Computed values

| Compound | Space group | System | Theory | Remark | Net spin moment of the cell [μB] | Largest spin moment on one atom [μB] |
|---|---|---|---|---|---|---|
| Hf2Zr2SnSe10 | #164 | neutral vacancy on the Zr sublattice (V(Zr)), 45-atom cell | r2SCAN-L | doubtful: the moment doesn't fit the electron count, so bands are partly filled on this k-mesh | 2.224 | 0.246 |
| thortveitite-type Sc2Ge2O7 | - | Co substitutional on Ge (Co(Ge)), 1 in 8 | GGA-PBEsol | - | 5 | 2.921 |